Simulation summary

crystal, space group, method, remark, result
TaGaAl2, I4/mmm, DFT-PBEsol, -, magnetic moment 0.00 μB/formula unit
TbFeGe2, P21/m, DFT-r2SCAN, 4f moments left out, magnetic moment 0.00 μB/formula unit
BaSrScO4, I4mm, DFT-r2SCAN, -, magnetic moment per formula unit 1.00 μB
Cs2PbPuSe4, P2/m, r²SCAN+rVV10, -, net magnetic moment 0.00 μB/formula unit
Si2TeS, P1, r²SCAN+rVV10, -, total magnetic moment 0.00 μB/formula unit
Ag8Mn7PoF48, P1, DFT-r2SCAN, the magnetic order is undecided, net moment 13.00 μB per formula unit
DyAgSb2, P4/nmm, r²SCAN+rVV10, 4f moments left out, net moment per formula unit 0.00 μB
Be2BC, R-3m, DFT-PBE, -, magnetic moment per formula unit 0.00 μB